RbUWO6 [Imma] was studied in HSE06, where its max abs(m) in U atomic spheres equals 0.88 Bohr magnetons.

Within HSE06, monoclinic MnOF [Pm, no. 6] is found to have a max abs(m) in Mn atomic spheres of 3.60 Bohr magnetons and a max abs(m) in O atomic spheres of 0.17 Bohr magnetons.

orthorhombic TiF3 [Cmmm, no. 65] was studied in HSE06, where its max abs(m) in Ti atomic spheres equals 0.72 Bohr magnetons.

rhombohedral KCo2CrCl8 [R-3, no. 148] was studied in HSE06, where its max abs(m) in Cr atomic spheres equals 2.74 Bohr magnetons and its max abs(m) in Co atomic spheres equals 2.57 Bohr magnetons.

Within HSE06, Na2Ca2ReO6 [C2/m] is found to have a max abs(m) in Re atomic spheres of 0.46 Bohr magnetons.

tetragonal Rb2SrU2O7 [I4/mmm, no. 139] was studied in HSE06, where its max abs(m) in U atomic spheres equals 0.83 Bohr magnetons.

Within HSE06, triclinic KFe2Al3Si2O10(OH)2 [P1, no. 1] is found to have a max abs(m) in Fe atomic spheres of 3.48 Bohr magnetons.

monoclinic V2S9 [C2/c, no. 15] was studied in HSE06, where its max abs(m) in V atomic spheres equals 0.97 Bohr magnetons.

rhombohedral Pb2ZnFeO6 [R3, no. 146] was studied in HSE06, where its max abs(m) in Fe atomic spheres equals 3.96 Bohr magnetons, its max abs(m) in Pb atomic spheres equals 0.13 Bohr magnetons and its max abs(m) in O atomic spheres equals 0.11 Bohr magnetons.

Within HSE06, monoclinic Sr2AuRhO6 [C2/m, no. 12] is found to have a max abs(m) in Rh atomic spheres of 0.89 Bohr magnetons and a max abs(m) in O atomic spheres of 0.39 Bohr magnetons.

triclinic C16H16CuN4O8 [P-1, no. 2] was studied in HSE06, where its max abs(m) in Cu atomic spheres equals 0.77 Bohr magnetons.

Within HSE06, monoclinic FrKMnCl4 [P21/m, no. 11] is found to have a max abs(m) in Mn atomic spheres of 4.28 Bohr magnetons.

Within HSE06, monoclinic Sr6Ca2Mn5Fe3O24 [P2, no. 3] is found to have a max abs(m) in Fe atomic spheres of 3.53 Bohr magnetons and a max abs(m) in Mn atomic spheres of 2.75 Bohr magnetons.

Within HSE06, tetragonal FeCrTeO6 [P42nm, no. 102] is found to have a max abs(m) in Fe atomic spheres of 4.06 Bohr magnetons and a max abs(m) in Cr atomic spheres of 2.44 Bohr magnetons.

tetragonal TlNiTeO6 [P42nm, no. 102] was studied in HSE06, where its max abs(m) in Ni atomic spheres equals 1.25 Bohr magnetons and its max abs(m) in O atomic spheres equals 0.13 Bohr magnetons.

CuAu2F6 [C2/c] was studied in HSE06, where its max abs(m) in Cu atomic spheres equals 0.83 Bohr magnetons.